Mn2TiSn [Fm-3m] / r2SCAN / unit cell volume (Z = 4) 259.7 Å³
PbIrNb [F-43m, #216] / rSCAN / conventional cell volume (12 atoms) 247.9 Å³
Ga3Fe4Mn [I4/mmm, #139] / r2SCAN / unit cell volume 206.4 Å³ / number of formula units Z 2
Sn2S3Se [Pmn21, #31] / SCAN+rVV10 / cell volume V (12 atoms) 286.6 Å³
ZnRh4Zr2Y [R-3m, #166] / PBEsol / cell volume (hexagonal axes, Z = 3) 401.8 Å³ / volume per atom 16.74 Å³
SbF3 [Fm-3m, #225] / r2SCAN / unit cell volume (Z = 4) 175.9 Å³
Al2RhRu [P4/mmm, #123] / SG4 / volume of the unit cell 52.52 Å³ / number of formula units Z 1 / volume per atom 13.13 Å³
Mg5Pr4Ge6 [Cmc21, #36] / r2SCAN / cell volume (60 atoms) 1434 Å³ / volume per atom 23.90 Å³
Au6TeSe6 [R-3m, #166] / PBEsol / unit cell volume (hexagonal axes, Z = 3) 894.8 Å³
TaTi3C3 [Cmcm, #63] / PBEsol / volume of the conventional unit cell (Z = 4) 318.4 Å³
BiCdKCl6 [P312, #149] / r2SCAN+SOC / conventional cell volume 283.7 Å³ / number of formula units Z 1
FeInLa2O6 [R-3, #148] / HISS (remark: not the ground state) / unit cell volume (hexagonal axes) 386.9 Å³ / number of atoms in the cell 30